Simulation summary

Task: estimate the r²SCAN+SOC result for a S_{N} center in Ti₃TaN (space group Pm3̄m) (substitution level 1/8).
Answer: density of states N(E) averaged over approximately EF ± 0.4 eV 0.598 states/eV per atom

Task: estimate the r²SCAN+rVV10 result for Na₅Cd₄ReO₁₀ (space group C2/m).
Answer: V/N 12.3 Å³ per atom

Task: estimate the PBEsol result for a neutral v_{In} center (site 2 of 4) in In₄NAs₃ (space group P2₁) (32-atom supercell).
Answer: maximum host-atom displacement Δr_max 1.002 Å

Q: What does HSE06 give for RbMgRuCl₆ (space group P312)?
A: The magnitude of the largest Ru magnetic moment within atomic spheres is 0.76 μB.

Q: What does r2SCAN give for CaRh₂GaSn (space group P4/nmm)?
A: The volume-normalised absorption cross-section of a small spherical particle in water over 400–700 nm is 24 μm²/μm³ and the volume-normalised absorption cross-section of a small spherical particle in water over 700–1350 nm is 6.1 μm²/μm³.

Task: estimate the r2SCAN result for LaPuCd₂Sb₂O₂ (space group P4mm).
Answer: 5d orbital population per La atom (occupied states) 1.4, occupied La 5d band centre relative to the VBM -4.39 eV, 4f orbital population per La atom (occupied states) 0.2, occupied La 4f band centre relative to the VBM -3.34 eV, 6d orbital population per Pu atom (occupied states) 1.5 and occupied Pu 6d band centre relative to the VBM -4.69 eV

Task: estimate the HSE06 result for Ga₅P₄As (space group R3̄m).
Answer: density of states N(E) averaged over approximately EF ± 0.2 eV 0.381 states/eV per atom

Q: What does r2SCAN give for Li₈CeS₆ (space group R3̄)?
A: The heat of formation is -1.61 eV atom⁻¹.